Calculated properties

Formula; Space group; Theory; Energy separation to the next conduction band of the same spin [eV]; Valence-band hole effective mass [m₀]; m*_DOS,h [m₀]; Effective density of states at the valence band edge at 300 K [per cm³]; Separation of the two highest valence bands in the VBM spin channel [eV]
GdSrF5; C2/c; r2SCAN meta-GGA; 0.00; 12; 8.4; 6.2e+20; 0.03